Computed values

Al3CuMn2 (P4/mmm, tetragonal) was studied in r2SCAN, where its reflectance at 450 nm equals 54 %, its reflectance at 550 nm equals 54 %, its reflectance at 633 nm equals 56 % and its reflectance at 650 nm equals 57 %.
Pd9Si2Sb (P4/mmm) was studied in r2SCAN, where its reflectance at 450 nm equals 64 %, its reflectance at 550 nm equals 66 %, its reflectance at 633 nm equals 64 % and its reflectance at 650 nm equals 64 %.
CuPd3Ti2 (P4mm, tetragonal) was studied in r2SCAN, where its reflectance at 450 nm equals 51 %, its reflectance at 550 nm equals 49 %, its reflectance at 633 nm equals 48 % and its reflectance at 650 nm equals 47 %.
As3BiLa2Ni4 (P-4m2, tetragonal) was studied in r2SCAN, where its reflectance at 450 nm equals 40 %, its reflectance at 550 nm equals 48 %, its reflectance at 633 nm equals 47 % and its reflectance at 650 nm equals 46 %.
Within r2SCAN, PSc2Te (P63/mmc, hexagonal) is found to have a reflectance at 450 nm of 35 %, a reflectance at 550 nm of 36 %, a reflectance at 633 nm of 39 % and a reflectance at 650 nm of 39 %.
Within r2SCAN, ScRu2Ga (P4/mmm) is found to have a reflectance at 450 nm of 42 %, a reflectance at 550 nm of 32 %, a reflectance at 633 nm of 42 % and a reflectance at 650 nm of 46 %.
Sr3Mg2Al4 (C2/m) was studied in r2SCAN, where its reflectance at 450 nm equals 53 %, its reflectance at 550 nm equals 57 %, its reflectance at 633 nm equals 55 % and its reflectance at 650 nm equals 55 %.
Within r2SCAN, Zr3NiIr2Al3 (P-62m) is found to have a reflectance at 450 nm of 51 %, a reflectance at 550 nm of 57 %, a reflectance at 633 nm of 54 % and a reflectance at 650 nm of 54 %.
AuGe3La2 (Fmmm, orthorhombic) was studied in r2SCAN, where its reflectance at 450 nm equals 43 %, its reflectance at 550 nm equals 46 %, its reflectance at 633 nm equals 48 % and its reflectance at 650 nm equals 48 %.
YScAg (I4mm) was studied in r2SCAN, where its reflectance at 450 nm equals 54 %, its reflectance at 550 nm equals 55 %, its reflectance at 633 nm equals 50 % and its reflectance at 650 nm equals 49 %.
Within r2SCAN, AlHf4N2S (P-6m2, hexagonal) is found to have a reflectance at 450 nm of 54 %, a reflectance at 550 nm of 52 %, a reflectance at 633 nm of 53 % and a reflectance at 650 nm of 53 %.
Within r2SCAN, CuEuOSe (P4/nmm, tetragonal) is found to have a reflectance at 450 nm of 20 %, a reflectance at 550 nm of 16 %, a reflectance at 633 nm of 18 % and a reflectance at 650 nm of 18 %.
Within r2SCAN, BaAg2In4 (Cmmm) is found to have a reflectance at 450 nm of 71 %, a reflectance at 550 nm of 73 %, a reflectance at 633 nm of 73 % and a reflectance at 650 nm of 73 %.
Within r2SCAN, PdYZn2 (Cmcm, orthorhombic) is found to have a reflectance at 450 nm of 54 %, a reflectance at 550 nm of 57 %, a reflectance at 633 nm of 65 % and a reflectance at 650 nm of 66 %.
Within r2SCAN, Ag2GaSnSr (Imm2, orthorhombic) is found to have a reflectance at 450 nm of 60 %, a reflectance at 550 nm of 57 %, a reflectance at 633 nm of 54 % and a reflectance at 650 nm of 54 %.
B2Co13Nd3 (P6/mmm, hexagonal) was studied in r2SCAN, where its reflectance at 450 nm equals 57 %, its reflectance at 550 nm equals 57 %, its reflectance at 633 nm equals 60 % and its reflectance at 650 nm equals 60 %.
Al7C3N3 (P63mc, hexagonal) was studied in r2SCAN, where its reflectance at 450 nm equals 19 %, its reflectance at 550 nm equals 17 %, its reflectance at 633 nm equals 16 % and its reflectance at 650 nm equals 16 %.
Within r2SCAN, N6YZr5 (C2/m, monoclinic) is found to have a reflectance at 450 nm of 66 %, a reflectance at 550 nm of 91 %, a reflectance at 633 nm of 94 % and a reflectance at 650 nm of 94 %.
Ta2CSe2 (P-3m1) was studied in r2SCAN+rVV10, where its reflectance at 450 nm equals 32 %, its reflectance at 550 nm equals 31 %, its reflectance at 633 nm equals 44 % and its reflectance at 650 nm equals 45 %.
In7Bi3 (Cmmm) was studied in r2SCAN+rVV10, where its reflectance at 450 nm equals 77 %, its reflectance at 550 nm equals 82 %, its reflectance at 633 nm equals 84 % and its reflectance at 650 nm equals 84 %.
Ga2MgRh (P21/c, monoclinic) was studied in r2SCAN, where its reflectance at 450 nm equals 51 %, its reflectance at 550 nm equals 52 %, its reflectance at 633 nm equals 52 % and its reflectance at 650 nm equals 52 %.
Within r2SCAN, NRuTa3 (Cmcm, orthorhombic) is found to have a reflectance at 450 nm of 54 %, a reflectance at 550 nm of 55 %, a reflectance at 633 nm of 56 % and a reflectance at 650 nm of 56 %.
A15 V3As (Pm-3n) was studied in r2SCAN, where its reflectance at 450 nm equals 61 %, its reflectance at 550 nm equals 63 %, its reflectance at 633 nm equals 63 % and its reflectance at 650 nm equals 63 %.
2H-NbTe2 (P63/mmc) was studied in r2SCAN+rVV10, where its reflectance at 450 nm equals 35 %, its reflectance at 550 nm equals 41 %, its reflectance at 633 nm equals 39 % and its reflectance at 650 nm equals 37 %.
Within r2SCAN, AlCu4Sc (F-43m, cubic) is found to have a reflectance at 450 nm of 58 %, a reflectance at 550 nm of 69 %, a reflectance at 633 nm of 75 % and a reflectance at 650 nm of 75 %.
Within r2SCAN, Sr2Ge (P63/mmc) is found to have a reflectance at 450 nm of 52 %, a reflectance at 550 nm of 48 %, a reflectance at 633 nm of 48 % and a reflectance at 650 nm of 47 %.
MgNi2Cu3 (P6/mmm) was studied in r2SCAN, where its reflectance at 450 nm equals 57 %, its reflectance at 550 nm equals 50 %, its reflectance at 633 nm equals 56 % and its reflectance at 650 nm equals 57 %.
Within r2SCAN, Ca3Pt8As (R3m) is found to have a reflectance at 450 nm of 54 %, a reflectance at 550 nm of 56 %, a reflectance at 633 nm of 55 % and a reflectance at 650 nm of 56 %.
TaW3 (Fm-3m, cubic) was studied in r2SCAN, where its reflectance at 450 nm equals 52 %, its reflectance at 550 nm equals 51 %, its reflectance at 633 nm equals 59 % and its reflectance at 650 nm equals 61 %.
Within r2SCAN+rVV10, Eu4As2O (I4/mmm) is found to have a reflectance at 450 nm of 31 %, a reflectance at 550 nm of 26 %, a reflectance at 633 nm of 24 % and a reflectance at 650 nm of 24 %.
Au4Ca3 (R-3, rhombohedral) was studied in r2SCAN, where its reflectance at 450 nm equals 57 %, its reflectance at 550 nm equals 57 %, its reflectance at 633 nm equals 58 % and its reflectance at 650 nm equals 57 %.
Within r2SCAN, Ag2AlGaSr (Imm2, orthorhombic) is found to have a reflectance at 450 nm of 65 %, a reflectance at 550 nm of 62 %, a reflectance at 633 nm of 64 % and a reflectance at 650 nm of 64 %.